Task: estimate the r²SCAN+rVV10 shifted to the HSE06 gap result for Cs₃AcNp₂Te₆ (C2/m, no. 12).
Answer: calculated blueshift of the absorption onset from the bandgap 0.49 eV, energy at which direct absorption first reaches 10 per micrometre 2.50 eV, direct optical absorption coefficient α at λ = 589 nm 1.3 per μm and ideal PCE at 0.5 μm absorber thickness (direct transitions only) 15.0 %

Q: What does r²SCAN shifted to the HSE06 gap+SOC give for CaBiAlO₄ (Cmcm, no. 63)?
A: The calculated blueshift of the absorption onset from the bandgap is 0.49 eV, the energy at which direct absorption first reaches 10 per micrometre is 3.16 eV, the direct optical absorption coefficient α at λ = 589 nm is 0.00 per μm and the ideal PCE at 0.5 μm absorber thickness (direct transitions only) is 4.9 %.

Q: What does r²SCAN+U shifted to the HSE06 gap give for Sr₂NiPoO₆ (C2/m, no. 12)?
A: The calculated blueshift of the absorption onset from the bandgap is 0.82 eV, the energy at which direct absorption first reaches 10 per micrometre is 2.63 eV, the direct optical absorption coefficient α at λ = 589 nm is 0.82 per μm and the ideal PCE at 0.5 μm absorber thickness (direct transitions only) is 15.2 %.

Task: estimate the r²SCAN+rVV10 shifted to the HSE06 gap result for BaYAgTe₂Se (Cmcm, no. 63).
Answer: calculated blueshift of the absorption onset from the bandgap 0.50 eV, energy at which direct absorption first reaches 10 per micrometre 3.11 eV, direct optical absorption coefficient α at λ = 589 nm 1.8 per μm and ideal PCE at 0.5 μm absorber thickness (direct transitions only) 14.9 %

Task: estimate the r²SCAN+rVV10 shifted to the HSE06 gap result for Cs₂MnTiS₄ (Fddd, no. 70).
Answer: calculated blueshift of the absorption onset from the bandgap 0.51 eV, energy at which direct absorption first reaches 10 per micrometre 3.60 eV, direct optical absorption coefficient α at λ = 589 nm 0.00 per μm and ideal PCE at 0.5 μm absorber thickness (direct transitions only) 4.3 %

Task: estimate the r²SCAN shifted to the HSE06 gap result for Bi₂Ge₃S₆ (C2/m, no. 12).
Answer: calculated blueshift of the absorption onset from the bandgap 0.24 eV, energy at which direct absorption first reaches 10 per micrometre 1.94 eV, direct optical absorption coefficient α at λ = 589 nm 19 per μm and ideal PCE at 0.5 μm absorber thickness (direct transitions only) 21.7 %

Task: estimate the r²SCAN+rVV10 shifted to the HSE06 gap result for Sr₂GeP₂ (P2₁/c, no. 14).
Answer: calculated blueshift of the absorption onset from the bandgap 0.37 eV, energy at which direct absorption first reaches 10 per micrometre 1.71 eV and ideal PCE at 0.5 μm absorber thickness (direct transitions only) 22.7 %

Q: What does r²SCAN shifted to the HSE06 gap give for Sr₂Pb₂HoCu₃O₈ (P2₁/c, no. 14) (remark: 4f levels left out)?
A: The calculated blueshift of the absorption onset from the bandgap is 0.03 eV, the energy at which direct absorption first reaches 10 per micrometre is 2.97 eV, the direct optical absorption coefficient α at λ = 589 nm is 0.00 per μm and the ideal PCE at 0.5 μm absorber thickness (direct transitions only) is 12.8 %.

Q: What does r²SCAN+rVV10 shifted to the HSE06 gap give for Rb₂GeBr₄ (I4/mmm, no. 139)?
A: The calculated blueshift of the absorption onset from the bandgap is 0.00 eV, the direct optical absorption coefficient α at λ = 589 nm is 11 per μm and the ideal PCE at 0.5 μm absorber thickness (direct transitions only) is 31.2 %.

Q: What does r²SCAN shifted to the HSE06 gap give for LiBa3Ir2O9 (P63/mmc)?
A: The calculated blueshift of the absorption onset from the bandgap is 0.18 eV, the energy at which direct absorption first reaches 10 per micrometre is 0.57 eV and the ideal PCE at 0.5 μm absorber thickness (direct transitions only) is 5.1 %.

Q: What does r²SCAN+rVV10 shifted to the HSE06 gap give for CsLuFeS₃ (Cmcm, no. 63)?
A: The calculated blueshift of the absorption onset from the bandgap is 0.00 eV, the energy at which direct absorption first reaches 10 per micrometre is 2.07 eV and the ideal PCE at 0.5 μm absorber thickness (direct transitions only) is 21.9 %.

Q: What does r²SCAN shifted to the HSE06 gap give for La₁₂SnGe₄S₂₈ (P1, no. 1)?
A: The calculated blueshift of the absorption onset from the bandgap is 0.17 eV, the energy at which direct absorption first reaches 10 per micrometre is 3.64 eV, the direct optical absorption coefficient α at λ = 589 nm is 0.00 per μm and the ideal PCE at 0.5 μm absorber thickness (direct transitions only) is 10.3 %.

Q: What does r²SCAN+rVV10 shifted to the HSE06 gap give for Tl₃PmDy₂S₆ (C2/m, no. 12) (remark: 4f levels left out)?
A: The calculated blueshift of the absorption onset from the bandgap is 0.93 eV, the energy at which direct absorption first reaches 10 per micrometre is 3.68 eV, the direct optical absorption coefficient α at λ = 589 nm is 0.00 per μm and the ideal PCE at 0.5 μm absorber thickness (direct transitions only) is 2.4 %.

Task: estimate the r²SCAN shifted to the HSE06 gap+SOC result for Cs₂RbNpO₅ (Immm, no. 71).
Answer: calculated blueshift of the absorption onset from the bandgap 0.22 eV, energy at which direct absorption first reaches 10 per micrometre 4.05 eV, direct optical absorption coefficient α at λ = 589 nm 0.00 per μm and ideal PCE at 0.5 μm absorber thickness (direct transitions only) 5.9 %

Q: What does r²SCAN+rVV10 shifted to the HSE06 gap give for Bi₂SbS₄Br (C2/m, no. 12)?
A: The calculated blueshift of the absorption onset from the bandgap is 0.57 eV, the energy at which direct absorption first reaches 10 per micrometre is 1.58 eV, the direct optical absorption coefficient α at λ = 589 nm is 20 per μm and the ideal PCE at 0.5 μm absorber thickness (direct transitions only) is 12.5 %.

Q: What does r²SCAN+rVV10 shifted to the HSE06 gap give for CsZnNpSe3 (Cmcm)?
A: The calculated blueshift of the absorption onset from the bandgap is 0.11 eV, the energy at which direct absorption first reaches 10 per micrometre is 2.32 eV, the direct optical absorption coefficient α at λ = 589 nm is 5.1 per μm and the ideal PCE at 0.5 μm absorber thickness (direct transitions only) is 24.4 %.

Q: What does r²SCAN+rVV10 shifted to the HSE06 gap give for TlAg₂TcCl₈ (P-1, no. 2)?
A: The calculated blueshift of the absorption onset from the bandgap is 0.46 eV, the energy at which direct absorption first reaches 10 per micrometre is 1.23 eV, the direct optical absorption coefficient α at λ = 589 nm is 16 per μm and the ideal PCE at 0.5 μm absorber thickness (direct transitions only) is 16.7 %.

Task: estimate the r²SCAN+U+rVV10 shifted to the HSE06 gap result for Rb2MoBr2F4 (I4/mmm).
Answer: calculated blueshift of the absorption onset from the bandgap 1.45 eV, energy at which direct absorption first reaches 10 per micrometre 5.20 eV, direct optical absorption coefficient α at λ = 589 nm 0.00 per μm and ideal PCE at 0.5 μm absorber thickness (direct transitions only) 0.9 %

Q: What does r²SCAN+rVV10 shifted to the HSE06 gap give for SeS₂ (C2, no. 5)?
A: The calculated blueshift of the absorption onset from the bandgap is 0.37 eV, the energy at which direct absorption first reaches 10 per micrometre is 2.91 eV, the direct optical absorption coefficient α at λ = 589 nm is 0.00 per μm and the ideal PCE at 0.5 μm absorber thickness (direct transitions only) is 7.3 %.

Q: What does r²SCAN+rVV10 shifted to the HSE06 gap give for Sr₃P₂ (P-3m1, no. 164)?
A: The calculated blueshift of the absorption onset from the bandgap is 0.50 eV, the energy at which direct absorption first reaches 10 per micrometre is 2.21 eV, the direct optical absorption coefficient α at λ = 589 nm is 3.2 per μm and the ideal PCE at 0.5 μm absorber thickness (direct transitions only) is 17.0 %.

Q: What does r²SCAN+U+rVV10 shifted to the HSE06 gap give for VOI (Pmmn, no. 59)?
A: The calculated blueshift of the absorption onset from the bandgap is 0.16 eV, the energy at which direct absorption first reaches 10 per micrometre is 3.34 eV, the direct optical absorption coefficient α at λ = 589 nm is 3.0 per μm and the ideal PCE at 0.5 μm absorber thickness (direct transitions only) is 22.0 %.

Q: What does r²SCAN shifted to the HSE06 gap give for Ag₂BiF₆ (C2/m, no. 12)?
A: The calculated blueshift of the absorption onset from the bandgap is 0.00 eV, the energy at which direct absorption first reaches 10 per micrometre is 0.88 eV and the ideal PCE at 0.5 μm absorber thickness (direct transitions only) is 24.3 %.

Q: What does r²SCAN+U shifted to the HSE06 gap give for K₂TlNiF₆ (R-3, no. 148)?
A: The calculated blueshift of the absorption onset from the bandgap is 0.65 eV, the energy at which direct absorption first reaches 10 per micrometre is 2.56 eV, the direct optical absorption coefficient α at λ = 589 nm is 0.00 per μm and the ideal PCE at 0.5 μm absorber thickness (direct transitions only) is 6.1 %.

Q: What does r²SCAN shifted to the HSE06 gap give for Y₃CmS₆ (P2₁/m, no. 11)?
A: The calculated blueshift of the absorption onset from the bandgap is 0.59 eV, the energy at which direct absorption first reaches 10 per micrometre is 3.40 eV, the direct optical absorption coefficient α at λ = 589 nm is 0.040 per μm and the ideal PCE at 0.5 μm absorber thickness (direct transitions only) is 9.7 %.

Task: estimate the r²SCAN shifted to the HSE06 gap result for K4MgZnSn2 (C2/m).
Answer: calculated blueshift of the absorption onset from the bandgap 0.39 eV, energy at which direct absorption first reaches 10 per micrometre 1.61 eV, direct optical absorption coefficient α at λ = 589 nm 57 per μm and ideal PCE at 0.5 μm absorber thickness (direct transitions only) 11.9 %

Q: What does r²SCAN shifted to the HSE06 gap+SOC give for W2MoSe4S2 (P3m1)?
A: The calculated blueshift of the absorption onset from the bandgap is 0.76 eV, the energy at which direct absorption first reaches 10 per micrometre is 2.17 eV, the direct optical absorption coefficient α at λ = 589 nm is 7.9 per μm and the ideal PCE at 0.5 μm absorber thickness (direct transitions only) is 13.6 %.

Q: What does r²SCAN shifted to the HSE06 gap+SOC give for Pb3CdCl8 (C222)?
A: The calculated blueshift of the absorption onset from the bandgap is 0.01 eV, the energy at which direct absorption first reaches 10 per micrometre is 3.94 eV, the direct optical absorption coefficient α at λ = 589 nm is 0.00 per μm and the ideal PCE at 0.5 μm absorber thickness (direct transitions only) is 7.9 %.

Task: estimate the r²SCAN shifted to the HSE06 gap result for Ca₈H₂As₄O (I4/mmm, no. 139).
Answer: calculated blueshift of the absorption onset from the bandgap 0.33 eV, energy at which direct absorption first reaches 10 per micrometre 2.86 eV, direct optical absorption coefficient α at λ = 589 nm 0.021 per μm and ideal PCE at 0.5 μm absorber thickness (direct transitions only) 15.3 %

Task: estimate the r²SCAN+rVV10 shifted to the HSE06 gap result for (CNS₃Br)(AsF₆) (P-1, no. 2).
Answer: calculated blueshift of the absorption onset from the bandgap 0.13 eV, energy at which direct absorption first reaches 10 per micrometre 1.57 eV and direct optical absorption coefficient α at λ = 589 nm 0.00 per μm

Task: estimate the r²SCAN+rVV10 shifted to the HSE06 gap result for AuS₂Br₂ (P-1, no. 2).
Answer: calculated blueshift of the absorption onset from the bandgap 0.08 eV, energy at which direct absorption first reaches 10 per micrometre 1.43 eV, direct optical absorption coefficient α at λ = 589 nm 21 per μm and ideal PCE at 0.5 μm absorber thickness (direct transitions only) 30.7 %

Q: What does r²SCAN+rVV10 shifted to the HSE06 gap give for AlGeSe (R-3m, no. 166)?
A: The calculated blueshift of the absorption onset from the bandgap is 0.49 eV, the energy at which direct absorption first reaches 10 per micrometre is 2.86 eV, the direct optical absorption coefficient α at λ = 589 nm is 1.4 per μm and the ideal PCE at 0.5 μm absorber thickness (direct transitions only) is 19.2 %.

Q: What does r²SCAN shifted to the HSE06 gap give for Cu₂U₃Se₇ (P6₃, no. 173)?
A: The calculated blueshift of the absorption onset from the bandgap is 0.11 eV, the energy at which direct absorption first reaches 10 per micrometre is 1.32 eV, the direct optical absorption coefficient α at λ = 589 nm is 24 per μm and the ideal PCE at 0.5 μm absorber thickness (direct transitions only) is 26.9 %.